{"formula": "Bi1 F6 Rb1 Zn1", "sg": "P312, trigonal", "xc": "PET-MAD-S 1.6 (machine-learned potential)", "volume [A^3/atom]": 19}
{"formula": "RePtMo2S8", "sg": "P-6m2", "xc": "HSE06+D3(BJ)", "volume [A^3/atom]": 17}